Calculated properties

Within r2SCAN+SOC, n-type carriers in Ag2GaAlSe4 in I-4, tetragonal is found to have a Seebeck coefficient at 600 K (doping 1e+18 per cm³) of -335 μV/K, a Seebeck coefficient at 600 K (doping 1e+19 per cm³) of -156 μV/K and a Seebeck coefficient at 600 K (doping 1e+20 per cm³) of -49 μV/K. Within r²SCAN, Al2S3 in R-3c, rhombohedral (remark: without LO-TO splitting) is found to have a highest zone-center phonon of 411 cm-1. Within HSE03, the (110) BeCdO2 surface in I-42d, tetragonal (4.9 Å slab) is found to have a calculated smallest direct gap of 3.146 eV. CaLaPt2Si2 in P-3m1, trigonal was studied in r²SCAN, where its width of hyperbolic range equals 0.11 eV and its mean interband ε2 from 800 to 2500 nm equals 27. Within HSE06, the (11-20) BaIrNiCu surface in R3m, rhombohedral (8.4 Å slab) is found to have a calculated band gap of 0.0 eV. Within HSE06, BaBi2S4 in R-3m is found to have a calculated smallest direct gap of 1.670 eV. Within r²SCAN, Mg30ZnNbO32 in P4/mmm, tetragonal is found to have an energy above hull of 64 meV/atom, a cohesive energy of 5.20 eV/atom and a density of 3.85 g/cm³. Within r2SCAN+rVV10, TiSe in P21/m, monoclinic is found to have a states at the Fermi level per eV per atom of its element (Ti 3d) of 0.85 and a states at the Fermi level per eV per atom of its element (Se 4p) of 0.078. Sr2MnSn2O8 in C2/m, monoclinic was studied in r2SCAN+SOC, where its orbital moments (spins along [−0.01 1 −0.04], Mn) equals -0.016 μB. rhombohedral NaYS2(10-14) covered by cubic Au(100), coincidence cell 2 was studied in r2SCAN+rVV10 with HSE06 band edges (remark: this method failed a lab check: a barrier's change between two metals on one substrate), where its electron barrier equals 1.23 eV and its hole barrier equals 1.95 eV. Within r2SCAN+D3, non-crystalline Ga13As33Se12.4S41.6 (remark: a learned potential made the glass) is found to have a formation energy of -0.233 eV/atom. Within r²SCAN, Y2Ag3SbSe6 in C2/m, monoclinic is found to have a mean Bader basin volume (Ag) of 19.9 Å³, a mean Bader basin volume (Y) of 15.3 Å³, a mean Bader basin volume (Sb) of 22.0 Å³ and a mean Bader basin volume (Se) of 29.4 Å³. Within r²SCAN, LiFeN in Pnma is found to have a field gradient Vzz (Li) of 0.126 ×10²¹ V/m², a field gradient's asymmetry (Li) of 0.55, a quadrupole coupling size (Li) of 0.122 MHz, a highest NQR line (Li) of 0.064 MHz, a field gradient Vzz (Fe) of 7.06 ×10²¹ V/m² and a field gradient's asymmetry (Fe) of 0.52. BeZnP4 in P43, tetragonal was studied in r²SCAN, where its density equals 3.05 g/cm³, its energy above competing phases equals 29 meV/atom and its cohesive energy equals 3.47 eV/atom. BiZn2ScO6 in R3, rhombohedral (at a temperature of 600 K) was studied in r²SCAN, where its frequency below which heat is carried (50%) equals 48 cm-1 and its frequency below which heat is carried (90%) equals 201 cm-1. N(O) in ZnGaON in Pca21, orthorhombic was studied in r2SCAN with HSE06 band edges, where its transition level above valence band (0/-1) equals 1.06 eV and its transition level below conduction band (0/-1) equals 1.62 eV. Within r2SCAN+rVV10, CsRbMoS4 in P21/m, monoclinic is found to have a mean Bader charge (Cs) of 0.84 e, a mean Bader charge (Rb) of 0.83 e, a mean Bader charge (Mo) of 1.62 e and a mean Bader charge (S) of -0.82 e. Within r²SCAN, NaSmW2O8 in I-4 is found to have a highest vibration at Γ, without the longitudinal shift of 929 cm⁻¹, a strongest Raman line between 120 and 400 cm⁻¹ of 335 cm⁻¹, a scattering efficiency of the strongest Raman line between 120 and 400 cm⁻¹ of 141.5 10⁻⁹ per cm and steradian, a share of the strongest Raman line between 120 and 400 cm⁻¹ in the spectrum's area of 14 % and a scattering efficiency of all the Raman lines between 120 and 400 cm⁻¹, longitudinal ones aside of 351.7 10⁻⁹ per cm and steradian. Within r²SCAN, Rb3CaV2O8 in C2/m is found to have a magnetic moment of 0.0 μB/atom. LaTiSbO6 in P312, trigonal was studied in r²SCAN, where its shear modulus equals 56.6 GPa and its Young's modulus equals 150 GPa. Within HSE06 on a learned potential's paths, Ba migration by the interstitial mechanism in BaTe2 in I4/mcm (charge: 2, path: the easiest) is found to have a migration barrier of 0.14 eV. Within r²SCAN, Sc3Zn4Sn2 in C2/m is found to have a plasma frequency of 3.64 eV, a rms Fermi velocity of 4.58 ×10⁵ m/s, a resistivity times mean free path of 18.1 ×10⁻¹⁶ Ω m², a lowest plasma frequency of 3.21 eV, a highest plasma frequency of 4.08 eV and a resistivity times mean free path along best axis of 15.0 ×10⁻¹⁶ Ω m². Within r2SCAN+SOC, BiScO3 in R3c, rhombohedral is found to have a valence spin splitting of 8 meV, a conduction spin splitting of 240 meV and a conduction spin splitting coefficient α of 0.99 eV Å. the (001) Mg5Pd6Si surface in Cmmm, orthorhombic (a half layer of Mg termination above 3 Pd) was studied in r²SCAN, where its tensile surface stress averaged over directions equals 1.0 N/m.